Computed values

With SCAN, we obtain for Be2SeS [P-4m2, No. 115] a unit cell volume of 62.77 Å³ and a number of formula units Z of 1.
With r2SCAN+U, we obtain for CaYMo2O8 [I-4, No. 82] a unit-cell volume of 303.1 Å³ and a number of formula units Z of 2.
With r2SCAN, we obtain for SrAg4Zn [P-6m2, No. 187] a unit cell volume (6 atoms) of 126.5 Å³ and a volume per atom of 21.08 Å³.
With r2SCAN, we obtain for InGa6N7 [R3m, No. 160] a volume of the conventional unit cell (hexagonal axes, Z = 3) of 504.3 Å³.
With PET-OMat-S (machine-learned potential), we obtain for TlAlSSe [P4/mmm, No. 123] a conventional cell volume (Z = 1) of 93.51 Å³.
Calculations on ordered Ba0.25Sr1.75Au [P3m1, No. 156] with SevenNet-l3i5 (machine-learned potential) yield a unit-cell volume (12 atoms) of 542.6 Å³.
Calculations on LiIn2 [Cmcm] with r2SCAN yield a cell volume of 274.7 Å³, a number of formula units Z of 4 and a volume per atom of 22.89 Å³.
Calculations on ZnGaAlAs2Se [P3m1, No. 156] with HSE06 yield a unit cell volume (6 atoms) of 138.1 Å³.
With r2SCAN, we obtain for In2Al2NP3 [C2, No. 5] a volume of the unit cell of 317.6 Å³ and a number of atoms in the cell of 16.
With GFN1-xTB (tight binding), we obtain for SiSn [F-43m] a unit cell volume of 219.8 Å³ and a number of formula units Z of 4.
With r2SCAN+rVV10, we obtain for RbGaSb2 [P21/m, No. 11] a unit-cell volume (Z = 2) of 277.2 Å³.
With PBEsol, we obtain for Al2GaAs3 [Imm2, No. 44] a conventional cell volume (12 atoms) of 275.9 Å³.
With r2SCAN, we obtain for CaCePt4 [F-43m, No. 216] a unit cell volume (24 atoms) of 458.2 Å³.
Calculations on barium imide [Pnma, No. 62] with r2SCAN+rVV10 yield a unit-cell volume (12 atoms) of 204.2 Å³.
Calculations on NbVO5 [Pnma, No. 62] with HISS yield a cell volume (28 atoms) of 450.4 Å³.
Calculations on LiCu2P2 [I4/mmm, No. 139] with r2SCAN yield a volume of the conventional unit cell of 141.3 Å³ and a number of formula units Z of 2.
Calculations on PtCu5 [P4/mmm, No. 123] with r2SCAN yield a volume of the unit cell of 73.01 Å³ and a number of formula units Z of 1.
Calculations on AlTiTaN4 [I212121, No. 24] with r2SCAN yield a volume of the conventional unit cell (Z = 8) of 611.5 Å³.
Calculations on LaVGe3 [P63/mmc, No. 194] with MACE-MPA-0 (machine-learned potential) yield a unit-cell volume of 192.3 Å³, a number of formula units Z of 2 and a volume per atom of 19.23 Å³.
With r2SCAN, we obtain for AuIn2SnBi [P3m1, No. 156] a cell volume of 137.0 Å³ and a number of formula units Z of 1.
With PET-OMat-S (machine-learned potential), we obtain for Hf2Ti2NbN5 [Cm] a volume of the conventional unit cell of 216.3 Å³ and a number of formula units Z of 2.
With r2SCAN, we obtain for Mg2STe [P3m1, No. 156] a unit cell volume of 111.0 Å³ and a number of formula units Z of 1.
With rVV10, we obtain for ZrS3 [P21/m] a unit-cell volume (Z = 2) of 171.1 Å³ and a volume per atom of 21.39 Å³.
With PET-OMat-S (machine-learned potential), we obtain for HfGeSi [F222, No. 22] a unit-cell volume (Z = 8) of 410.0 Å³.
Calculations on KHgO [C2/m, No. 12] with r2SCAN yield a volume of the unit cell of 300.6 Å³, a number of formula units Z of 4 and a volume per atom of 25.05 Å³.
With CHGNet 0.3.0 (machine-learned potential), we obtain for α-Sn [Fd-3m] a unit-cell volume (8 atoms) of 294.9 Å³.
With r2SCAN+D3(BJ), we obtain for tetrafluorosilane [I-43m, No. 217] (remark: doubtful: two programs disagree under rVV10) a volume of the unit cell of 148.2 Å³ and a number of atoms in the cell of 10.
With PET-MAD-S 1.6+D3(BJ) (machine-learned potential), we obtain for LiCaCl3 [Cmc21, No. 36] a unit cell volume (Z = 4) of 440.3 Å³.
Calculations on Sr2GaGeN [P21/m] with SOGGA11 yield a cell volume of 247.4 Å³ and a number of atoms in the cell of 10.
With r2SCAN+rVV10, we obtain for Ba3CN3 [P63/m, No. 176] a unit cell volume of 297.1 Å³ and a number of formula units Z of 2.
Calculations on Zr6RuCd2 [P-62m, No. 189] with OFR2 yield a unit cell volume (9 atoms) of 190.4 Å³ and a volume per atom of 21.16 Å³.
Calculations on ZnRhF6 [R-3, No. 148] with SevenNet-0 (machine-learned potential) yield a conventional cell volume (hexagonal axes, 24 atoms) of 320.9 Å³ and a volume per atom of 13.37 Å³.